Computed values

Within r2SCAN+U, NiP2O7 [P21] is found to have an isochoric heat capacity C_V at T = 50 K of 15 J/(mol K), an isochoric heat capacity C_V at T = 100 K of 50 J/(mol K), an isochoric heat capacity C_V at T = 200 K of 112 J/(mol K), an isochoric heat capacity C_V at T = 298 K of 154 J/(mol K), an isochoric heat capacity C_V at T = 600 K of 212 J/(mol K) and an isochoric heat capacity C_V at T = 1000 K of 234 J/(mol K). Al3Pd2Sm [P6/mmm] was studied in DFT (r2SCAN), where its isochoric heat capacity C_V at T = 50 K equals 42.0 J/(mol K), its isochoric heat capacity C_V at T = 100 K equals 89.4 J/(mol K), its isochoric heat capacity C_V at T = 200 K equals 126.6 J/(mol K), its isochoric heat capacity C_V at T = 298 K equals 138.0 J/(mol K), its isochoric heat capacity C_V at T = 600 K equals 146.4 J/(mol K) and its isochoric heat capacity C_V at T = 1000 K equals 148.8 J/(mol K). Ba3SrTa2O9 [P63/m] was studied in DFT (r2SCAN), where its isochoric heat capacity C_V at T = 50 K equals 90 J/(mol K), its isochoric heat capacity C_V at T = 100 K equals 172 J/(mol K), its isochoric heat capacity C_V at T = 200 K equals 262 J/(mol K), its isochoric heat capacity C_V at T = 298 K equals 308 J/(mol K), its isochoric heat capacity C_V at T = 600 K equals 352 J/(mol K) and its isochoric heat capacity C_V at T = 1000 K equals 366 J/(mol K). Within DFT (r2SCAN), MoLa2O6 [I41/acd] is found to have an isochoric heat capacity C_V at T = 50 K of 36.9 J/(mol K), an isochoric heat capacity C_V at T = 100 K of 86.4 J/(mol K), an isochoric heat capacity C_V at T = 200 K of 147.6 J/(mol K), an isochoric heat capacity C_V at T = 298 K of 176.4 J/(mol K), an isochoric heat capacity C_V at T = 600 K of 208.8 J/(mol K) and an isochoric heat capacity C_V at T = 1000 K of 218.7 J/(mol K). Within r2SCAN+U, NiFe2P3O12 [R-3c] is found to have an isochoric heat capacity C_V at T = 50 K of 43 J/(mol K), an isochoric heat capacity C_V at T = 100 K of 124 J/(mol K), an isochoric heat capacity C_V at T = 200 K of 238 J/(mol K), an isochoric heat capacity C_V at T = 298 K of 304 J/(mol K), an isochoric heat capacity C_V at T = 600 K of 394 J/(mol K) and an isochoric heat capacity C_V at T = 1000 K of 427 J/(mol K). PdCdF6 [R-3] was studied in DFT (r2SCAN), where its isochoric heat capacity C_V at T = 50 K equals 40.8 J/(mol K), its isochoric heat capacity C_V at T = 100 K equals 85.6 J/(mol K), its isochoric heat capacity C_V at T = 200 K equals 139.2 J/(mol K), its isochoric heat capacity C_V at T = 298 K equals 164.8 J/(mol K), its isochoric heat capacity C_V at T = 600 K equals 188.8 J/(mol K) and its isochoric heat capacity C_V at T = 1000 K equals 196.0 J/(mol K). Cr(SO4)F [C2/c] was studied in r2SCAN+U, where its isochoric heat capacity C_V at T = 50 K equals 14.7 J/(mol K), its isochoric heat capacity C_V at T = 100 K equals 44.1 J/(mol K), its isochoric heat capacity C_V at T = 200 K equals 87.5 J/(mol K), its isochoric heat capacity C_V at T = 298 K equals 113.4 J/(mol K), its isochoric heat capacity C_V at T = 600 K equals 150.5 J/(mol K) and its isochoric heat capacity C_V at T = 1000 K equals 164.5 J/(mol K). α-manganese sulfide (MnS) [Fm-3m] was studied in DFT (r2SCAN), where its isochoric heat capacity C_V at T = 50 K equals 12.8 J/(mol K), its isochoric heat capacity C_V at T = 100 K equals 30.4 J/(mol K), its isochoric heat capacity C_V at T = 200 K equals 43.2 J/(mol K), its isochoric heat capacity C_V at T = 298 K equals 46.6 J/(mol K), its isochoric heat capacity C_V at T = 600 K equals 49.0 J/(mol K) and its isochoric heat capacity C_V at T = 1000 K equals 49.6 J/(mol K). When it is measured, the heat capacity is 49.96 J/(mol K) (alabandite, 298 K).